As2 Cu2 Sr1 (P-3m1) was studied in DFT-PBEsol, where its unit-cell volume (5 atoms) equals 100.4 Å³ and its volume per atom equals 20.09 Å³.
Within DFT-r2SCAN, BaMg2In2N4 (P63/mmc) is found to have a unit cell volume (18 atoms) of 278.6 Å³.
Within DFT-r2SCAN, B3 lithium chloride is found to have a volume of the unit cell (8 atoms) of 163.5 Å³.
Al3 In1 N6 Sc2 (P-3m1) was studied in PET-OMAD-S+D3(BJ) (machine-learned potential), where its unit cell volume equals 116.6 Å³ and its number of formula units Z equals 1.
Within MACE-MPA-0 (machine-learned potential), Au2 Pd1 Sn1 (F-43m) is found to have a unit cell volume (16 atoms) of 296.5 Å³.
Cu4 Lu1 O8 Sc1 (I-4) was studied in MACE-MPA-0 (machine-learned potential), where its cell volume V (28 atoms) equals 292.0 Å³.
Er1 Hf2 Zr1 (Pmm2) was studied in SevenNet-0 (machine-learned potential), where its unit cell volume equals 97.20 Å³ and its number of atoms in the cell equals 4.
Ag1 Cl6 Ra2 (P2_1/c) was studied in r²SCAN+rVV10, where its unit-cell volume equals 534.8 Å³ and its number of atoms in the cell equals 18.
Ti2Cr2C3 (C2/m) was studied in DFT-r2SCAN, where its volume of the unit cell equals 145.4 Å³ and its number of atoms in the cell equals 14.
Within DFT-PBEsol, As1 Rh2 (Pnma) is found to have a conventional cell volume of 168.5 Å³ and a number of formula units Z of 4.
Bi1 Li3 Mn1 Te1 (R-3m) was studied in r²SCAN+rVV10, where its volume of the unit cell (hexagonal axes, 36 atoms) equals 844.9 Å³.
Within PET-OMat-S (machine-learned potential), Al1 N2 Sb1 (Pmc2_1) is found to have a unit cell volume of 134.6 Å³, a number of atoms in the cell of 8 and a volume per atom of 16.83 Å³.
Al1 Ru2 Ta1 (P4/mmm) was studied in SevenNet-0 (machine-learned potential), where its cell volume (Z = 1) equals 58.73 Å³.
Within DFT-PBEsol, MgMnGe (P4/nmm) is found to have a volume of the unit cell of 94.63 Å³ and a number of formula units Z of 2.
Within DFT-PBEsol, ordered Sn0.5Si0.5S2 (I-4) is found to have a conventional cell volume (12 atoms) of 294.7 Å³.
Ba4 In1 N1 (Cmcm) was studied in r²SCAN+rVV10, where its unit cell volume equals 914.9 Å³ and its number of atoms in the cell equals 24.
N4 Nb3 (P-31m) was studied in DFT-r2SCAN, where its unit cell volume equals 242.6 Å³ and its number of atoms in the cell equals 21.
Al2 As5 Ga2 In1 (Imm2) was studied in DFT-r2SCAN, where its volume of the conventional unit cell equals 476.6 Å³ and its number of formula units Z equals 2.
Within DFT-r2SCAN, Al1 Ca2 N4 Zr3 (P6_3/mmc) is found to have a cell volume of 301.2 Å³, a number of formula units Z of 2 and a volume per atom of 15.06 Å³.
Within DFT-r2SCAN, In2 La3 Sn1 (P-3m1) is found to have a cell volume of 186.1 Å³ and a number of formula units Z of 1.
Within PET-OMat-S (machine-learned potential), Hf1 O4 V1 (P4/mmm) is found to have a unit cell volume (Z = 1) of 60.62 Å³.
ordered Ta1.5Nb0.5Au3 (Amm2) was studied in PET-OMAD-S (machine-learned potential), where its cell volume equals 339.0 Å³, its number of atoms in the cell equals 20 and its volume per atom equals 16.95 Å³.
Within DFT (LDA), zinc sulfide (Pm-3m) is found to have a unit cell volume of 29.93 Å³ and a number of atoms in the cell of 2.
Within WC, Rb2AgSbI6 (P4/mmm) is found to have a volume of the unit cell of 410.2 Å³ and a number of atoms in the cell of 10.
Cl3 Li1 Zn1 (C2/m) was studied in r²SCAN+rVV10, where its volume of the unit cell equals 453.4 Å³ and its number of formula units Z equals 4.
Au1 In1 Sn1 (F-43m) was studied in OFR2, where its volume of the conventional unit cell equals 286.8 Å³ and its number of atoms in the cell equals 12.
Within DFT-r2SCAN, Nb1 Ni1 V4 (F-43m) is found to have a unit cell volume of 335.3 Å³ and a number of formula units Z of 4.
S1 Sb2 Sc2 Se1 (P4mm) was studied in DFT-r2SCAN, where its unit cell volume equals 134.9 Å³ and its number of formula units Z equals 1.
Mo1 S1 Te1 (P6_3mc) was studied in vdW-DF, where its unit cell volume (Z = 2) equals 143.4 Å³.
Within DFT-r2SCAN, Al1 N2 Zr1 (I4_1/amd) is found to have a unit-cell volume (Z = 4) of 167.9 Å³ and a volume per atom of 10.49 Å³.
Al2 La1 Si2 Sr1 (P-3m1) was studied in TM, where its cell volume (Z = 1) equals 138.9 Å³.
Within DFT-PBEsol, HfGeO4 (Cmmm) is found to have a conventional cell volume (Z = 2) of 131.1 Å³.